Simulation summary

Task: estimate the r2SCAN meta-GGA result for orthorhombic FeGeTa [No. 62].
Answer: volume of the unit cell 174.4 Å³, number of atoms in the cell 12 and volume per atom 14.53 Å³

Q: What does HSE06 hybrid DFT give for orthorhombic Ce2CoFe3P4 [No. 21]?
A: The volume of the unit cell is 282.6 Å³ and the number of atoms in the cell is 20.